Simulation summary

Si3Sn (space group R3m, rhombohedral) by DFT-r2SCAN -> unit cell volume (hexagonal axes) 282.4 Å³, number of formula units Z 3
As2Nb (space group I4/mmm, tetragonal) by DFT-PBE -> unit cell volume 102.5 Å³, number of atoms in the cell 6, volume per atom 17.08 Å³
K3PuO4(OH)2·2H2O (space group P21/c) by r2SCAN+U -> unit cell volume 433.8 Å³, number of formula units Z 2, volume per atom 12.05 Å³
ZrPtS4 (space group C2/m) by PET-OMat-S+D3(BJ) (machine-learned potential) -> unit cell volume 241.7 Å³, number of atoms in the cell 12